First-principles data

crystal & method & unit-cell volume [Å³] & number of formula units Z \\
\hline
marcasite-type ruthenium dinitride & SCAN+rVV10 & 53.46 & 2 \\